Ag4Mg4Sr3 (space group Immm) by r2SCAN meta-GGA -> stiffness matrix element C11 53.3 GPa, stiffness matrix element C12 38.6 GPa, stiffness matrix element C13 25.1 GPa, stiffness matrix element C22 56.3 GPa, stiffness matrix element C23 19.8 GPa, stiffness matrix element C33 65.3 GPa